First-principles data

Calculations on La3Co4Ga2 in C2/m with r2SCAN meta-GGA yield a D(EF) of 0.62 per eV per atom. Calculations on amorphous Ga35Sn33Zn32 oxide with r2SCAN+rVV10 (remark: a learned potential made the glass) yield a harmonic specific heat at 100 K of 0.191 J g⁻¹ K⁻¹, a harmonic specific heat at 150 K of 0.280 J g⁻¹ K⁻¹, a harmonic specific heat at 200 K of 0.349 J g⁻¹ K⁻¹, a harmonic specific heat at 250 K of 0.401 J g⁻¹ K⁻¹, a harmonic specific heat at room temperature of 0.439 J g⁻¹ K⁻¹ and a harmonic specific heat at 400 K of 0.488 J g⁻¹ K⁻¹. Calculations on LaSc(PO4)2 in P-3m1 with r2SCAN meta-GGA yield a 5d-projected electron count per La site in the occupied bands of 1.0, a centroid of the occupied La 5d PDOS (E_VBM = 0) of -2.91 eV, a 4f-projected electron count per La site in the occupied bands of 0.2, a centroid of the occupied La 4f PDOS (E_VBM = 0) of -1.77 eV, a 3d-projected electron count per Sc site in the occupied bands of 1.1 and a centroid of the occupied Sc 3d PDOS (E_VBM = 0) of -3.86 eV. With r2SCAN+rVV10, we obtain for the (101) surface of Ag2HgSnS4 in I-42m (ending in half a plane of Hg over S) a mean surface energy γ of 0.44 J/m² and a mean surface stress (fxx + fyy)/2 (tension positive) of 0.1 N/m. With r2SCAN+rVV10, we obtain for the R-3m Bi4Te3(10-14)/I-42d SiO2(101) interface a minimum distance across the interface d_min of 2.14 Å. With r2SCAN meta-GGA, we obtain for a MgBeTe2(114) slab in I-42d a surface energy σ of 0.53 J/m². Calculations on Ti6GeSb in Amm2 (1 + 1 superlattice) with DFT-LDA yield a N(E) within ~0.4 eV of EF of 1.049 states/eV per atom. With r2SCAN meta-GGA, we obtain for Sc5Sb in P-62m a net spin moment of 0.17 Bohr magnetons per atom. Calculations on CaLaAgIn in F-43m with r2SCAN meta-GGA yield a 5s-projected electron count per In site in the occupied bands of 1.4, an occupied In 5s band centre relative to EF of -5.30 eV, a 5p-projected electron count per In site in the occupied bands of 2.7 and an occupied In 5p band centre relative to EF of -1.19 eV. With r2SCAN+rVV10, we obtain for the P-3m1 ZrTe2(0001)/R-3m KYS2(0001) interface a minimum distance across the interface d_min of 3.60 Å and an interface dipole potential of 2.91 eV. Calculations on Hf4ZrN4 in I4/m with r2SCAN meta-GGA yield a D(EF) of 0.42 per eV per atom. With r2SCAN+rVV10 with HSE06 band edges, we obtain for a bromine atom occupying a selenium lattice site in CdSe (cadmium(II) selenide) in P63mc (site 2b at 1/3 2/3 0.44, in the growth that favours it most) a formation energy (charge +1, Fermi level at VBM) of -1.01 eV and a formation energy (charge 0, Fermi level at VBM) of 0.53 eV. Calculations on RbCoF3 in Pm-3m with MS2 yield a Co spin moment of 2.57 Bohr magnetons. Experimentally, RbCoF3 (phase not stated) has an ordered moment of 3 μB (for Co, 4.2 K). Calculations on Li4SnSiS6 in Cm with CAM-B3LYP yield a calculated band gap of 5.35 eV. Calculations on LaAl(BO3)2 in R-3 with r2SCAN meta-GGA yield an E_above_hull of 10 meV per atom, a cohesive energy of 6.84 eV/atom and a density of 4.46 g/cm³. With r2SCAN+rVV10, we obtain for amorphous Ge49In20Se31 (remark: a learned potential made the glass; this method failed its lab check; its conductivities tend to be low) an Allen-Feldman thermal conductivity at 100 K of 0.211 W m⁻¹ K⁻¹, an Allen-Feldman thermal conductivity at 150 K of 0.230 W m⁻¹ K⁻¹, an Allen-Feldman thermal conductivity at 200 K of 0.238 W m⁻¹ K⁻¹, an Allen-Feldman thermal conductivity at 250 K of 0.242 W m⁻¹ K⁻¹, an Allen-Feldman thermal conductivity at 400 K of 0.246 W m⁻¹ K⁻¹ and an Allen-Feldman thermal conductivity at 500 K of 0.247 W m⁻¹ K⁻¹. Calculations on CdPt5P in P4/mmm with HSE06 hybrid DFT (remark: without LO-TO splitting) yield a top zone-centre optical mode of 328 cm⁻¹. Calculations on Mg2CuN2 in C2/m with SevenNet-l3i5 (machine-learned potential) yield an enthalpy of formation of -0.33 eV/atom. Calculations on Sc2Mn4Fe3C3 in C2/c with r2SCAN meta-GGA yield a 3d-projected electron count per Sc site in the occupied bands of 1.9, an occupied Sc 3d band centre relative to EF of -2.37 eV, a 3d-projected electron count per Mn site in the occupied bands of 5.8, an occupied Mn 3d band centre relative to EF of -2.48 eV, a 3d-projected electron count per Fe site in the occupied bands of 6.7 and an occupied Fe 3d band centre relative to EF of -2.56 eV. With DFT (PBEsol), we obtain for TiGeSi2O8 in Immm (-1.6% biaxial strain in the (001) plane) a volume per atom of 8.6 Å³ per atom. Calculations on ordered InSb0.25P0.75 in P-43m with PET-OMAD-S (machine-learned potential) yield an average lattice thermal conductivity at room temperature of 16.80 W m⁻¹ K⁻¹ and an average lattice thermal conductivity of the isotopically pure crystal at room temperature of 16.87 W m⁻¹ K⁻¹. Calculations on Na2Np2VS6 in C2/m with r2SCAN meta-GGA yield a Np spin moment magnitude (with SOC) of 2.92 Bohr magnetons, a V spin moment magnitude (with SOC) of 2.23 Bohr magnetons and a total spin magnetic moment with spin-orbit coupling of 8.73 μB per formula unit. Calculations on K2Cu4Sc4S9 in C2/m with r2SCAN shifted to the HSE06 gap yield an index of refraction at 9° to the a-axis for a wavelength of 589 nm of 2.89, a refractive index for 589 nm light polarised parallel to the b-axis of 2.95 and a refractive index at 589 nm for light polarized nearly perpendicular to the ab plane of 3.08. With r2SCAN meta-GGA, we obtain for La4Rh2Au5 in P2/m a La 5d projected DOS at the Fermi level (states/eV per La atom) of 0.67, a La 4f projected DOS at the Fermi level (states/eV per La atom) of 0.063, a Rh 4d projected DOS at the Fermi level (states/eV per Rh atom) of 0.30 and an Au 5d projected DOS at the Fermi level (states/eV per Au atom) of 0.045. With DFT (PBEsol), we obtain for Ba3Lu4O9 in R3 (+1.5% uniaxial strain along [1-100]) a lowest zone-center optical phonon frequency (negative if imaginary) of 32.83 cm⁻¹, an average high-frequency dielectric constant of 4.395 and a direction-averaged n(0) of 2.096. With r2SCAN meta-GGA, we obtain for Sc2PtSi2 in Immm an unscreened free-electron (Drude) plasma energy of 4.13 eV, a smallest eigenvalue of the unscreened plasma frequency tensor of 2.63 eV, a lowest-energy plasmon of 17.49 eV, a plasmonic figure of merit −ε′/ε″ at 633 nm of 0.03, a total solar absorptance of an opaque surface of 48 % and a T_vis of a 10 nm film of 35 %. With r2SCAN meta-GGA, we obtain for Hf2TiC2 in C2/m a density of 10.16 g/cm³, an energy above the lowest-energy combination of other phases of 50 meV per atom, a cohesive energy of 7.40 eV/atom and a D(EF) of 0.33 per eV per atom. Calculations on Pd7In in Fm-3m with DFT-LDA yield an enthalpy of formation of -0.24 eV/atom. With optB88-vdW, we obtain for LaYFe2CGe2 in Cm a N(E) within ~0.2 eV of EF of 0.549 states/eV per atom. With r2SCAN+rVV10, we obtain for LaAg5Te4 in Immm an electron effective mass of 0.06 m0. With PBEsol+D3(BJ)+U, we obtain for Be2Mg2Se3Te in R3m a volume per atom of 22.0 Å³ per atom. With r2SCAN+rVV10, we obtain for InSn2Sb3 in I4/mmm a volume per atom of 28.2 Å³ per atom.